GaCrF<sub>6</sub> (R-3, #148), temperature: 300
functional: HSE
four-phonon scattering fraction for heat-carrying phonons at 300 K (BTE, HSE06): 9.5 %
phonon mean free path at which the normalized cumulative κ<sub>L</sub> reaches 0.5 (BTE with HSE06, T = 300 K): 17.4 nm

V<sub>2</sub>SiO<sub>4</sub> (Fd-3m, #227), temperature: 300
functional: HSE
four-phonon scattering fraction for heat-carrying phonons at 300 K (BTE, HSE06): 10.0 %
phonon mean free path at which the normalized cumulative κ<sub>L</sub> reaches 0.5 (BTE with HSE06, T = 300 K): 90.4 nm